formula, symmetry, theory, remark, result
LiScPdNi, "F-43m, no. 216", DFT (PBEsol), -, cell volume 230.1 Å³; number of formula units Z 4
Li5Pt2H12, "R-3m, no. 166", DFT (PBEsol), -, cell volume (hexagonal axes) 505.6 Å³; number of formula units Z 3
Pt2SeCl2, Imm2, r2SCAN+rVV10, -, cell volume (10 atoms) 220.8 Å³
β-WB, Cmcm, PET-MAD-S 1.6 (machine-learned potential), -, cell volume 82.80 Å³; number of formula units Z 4
TiRhCuSn, "F-43m, no. 216", DFT (PBEsol), -, cell volume 241.6 Å³; number of formula units Z 4
HSbS2, C2/m, rev-vdW-DF2, -, cell volume (Z = 4) 334.3 Å³
Cu(IO3)2·2H2O, "P21/c, no. 14", r2SCAN+rVV10, -, cell volume 337.5 Å³; number of formula units Z 2
MoOs2Al, Fm-3m, DFT (PBEsol), -, cell volume (16 atoms) 226.2 Å³
WMoS2Se2, "Pm, no. 6", GFN1-xTB (tight binding), doubtful: it relaxed to a cell whose proportions differ from the given one's by over 8%, cell volume 219.1 Å³; number of formula units Z 2
NbV3Pd8, "C2/m, no. 12", r2SCAN meta-GGA, -, cell volume 347.8 Å³; number of formula units Z 2
Ca2AlC4, "I4/mmm, no. 139", r2SCAN+D3(BJ), -, cell volume (Z = 2) 195.6 Å³
Heusler TiNi2Al, -, DFT (PBE), -, cell volume (Z = 4) 205.3 Å³
wurtzite AlSb, P63mc, DFT-LDA, -, cell volume (Z = 2) 113.4 Å³
half-Heusler MnPtSn, F-43m, r2SCAN meta-GGA, -, cell volume 239.5 Å³; number of formula units Z 4
Po3Sb2, "R-3m, no. 166", rev-vdW-DF2, -, "cell volume (hexagonal axes, Z = 3) 521.8 Å³; volume per atom 34.79 Å³"
Cs2Li4Br5Cl, "I-42m, no. 121", PET-MAD-S 1.6 (machine-learned potential), -, cell volume (24 atoms) 698.0 Å³; volume per atom 29.08 Å³